Simulation summary

rock-salt TaC, (100) facet, TaC termination above TaC / r²SCAN / tensile surface stress averaged over directions: 3.5 N/m
LaPd2As2 (space group I4/mmm), (103) surface, ending in Pd over As / r²SCAN / tensile surface stress averaged over directions: 1.0 N/m
m-LaNbO4, (11-1) facet, O termination above La / r²SCAN / tensile surface stress averaged over directions: 0.7 N/m
PrAuSn intermetallic (space group P6_3/mmc), (10-10) facet, half a layer of Pr termination above AuSn / r²SCAN / tensile surface stress averaged over directions: -0.3 N/m
In4(P2S6)3 (space group P21/c), (101) surface, ending in 2 S (out of In2P2S6) over PS3 (out of InP2S6), InPS3 (out of InP2S6), In2P2S4 (out of In2P2S6) and InP2S6 / r2SCAN+rVV10 / tensile surface stress averaged over directions: 0.0 N/m
FePd3Pt4 intermetallic (space group I4/mmm), (114) facet, FePd3Pt4 termination above FePd3Pt4 / r²SCAN / tensile surface stress averaged over directions: 3.2 N/m
TiNiP (titanium nickel phosphide) (space group Pnma), (001) facet, Ni termination above P / r²SCAN / tensile surface stress averaged over directions: 1.9 N/m
YbMg2Bi2 intermetallic (space group P-3m1), (11-21) facet, Mg termination above Bi / r2SCAN+rVV10 / tensile surface stress averaged over directions: 0.9 N/m
C2H6N4O4PRb (space group Fdd2), (010) facet, H (out of NH) termination above NH (out of NH2), CO, O, H (out of NH2), NH, RbP, N (out of NH) and NH2 / r2SCAN+rVV10 / tensile surface stress averaged over directions: -0.1 N/m
VOs (space group Pm-3m), (110) surface, ending in VOs over VOs / r²SCAN / tensile surface stress averaged over directions: 5.2 N/m
antiperovskite Sr3PbO (space group Pm-3m), (100) surface, ending in half a plane of Sr2O over SrPb / r2SCAN+rVV10 / tensile surface stress averaged over directions: 0.7 N/m
CaPd5P2 (calcium palladium phosphide) (space group Immm), (001) facet, half a layer of CaPd termination above 2 Pd / r²SCAN / tensile surface stress averaged over directions: 0.6 N/m
Ti4NiIr3 intermetallic (space group I4/mmm), (114) facet, Ti4NiIr3 termination above Ti4NiIr3 / r²SCAN / tensile surface stress averaged over directions: 3.0 N/m
LaIr3 intermetallic (space group R-3m), (0001) facet, half a layer of Ir termination above La / r²SCAN / tensile surface stress averaged over directions: 3.7 N/m
η2-CuAl (space group C2/m), (010) surface, ending in CuAl over CuAl / r²SCAN / tensile surface stress averaged over directions: 2.7 N/m
Sr3Nb2O8 (strontium niobium oxide) (space group R-3m), (0001) facet, Sr termination above 3 O / r²SCAN / tensile surface stress averaged over directions: 1.1 N/m
YWN3 (yttrium tungsten nitride) (space group Ama2), (010) facet, N termination above W / r²SCAN / tensile surface stress averaged over directions: 4.1 N/m
Sr(BF4)3 (space group P6_3/m), (10-10) facet, half a layer of F termination above half a layer of F and B / r²SCAN (remark: The work function lies outside the usual range, so it may be wrong) / tensile surface stress averaged over directions: 0.3 N/m
ErAsTe (space group Pnma), (101) facet, ErTe termination above Te / r²SCAN (remark: 4f levels left out) / tensile surface stress averaged over directions: 0.8 N/m
V4O7 (space group P-1), (134) surface, ending in 3 O (out of 7 O) over half a plane of V, 4 O (out of 7 O) and 7 O / r²SCAN / tensile surface stress averaged over directions: 0.6 N/m
InGeTe3 (space group R-3), (10-17) facet, Te termination above Te (out of GeTe), Ge (out of GeTe), In, Te and Te / r2SCAN+rVV10 / tensile surface stress averaged over directions: 0.3 N/m
La2N2Se (space group C2/c), (101) facet, La termination above N2Se / r²SCAN / tensile surface stress averaged over directions: 1.8 N/m
CaC2O4 (space group Pmna), (001) surface, ending in CaO over 2 O / r²SCAN / tensile surface stress averaged over directions: 0.2 N/m
LaMgPt (space group P-62m), (10-10) surface, ending in La over Pt / r²SCAN / tensile surface stress averaged over directions: 0.5 N/m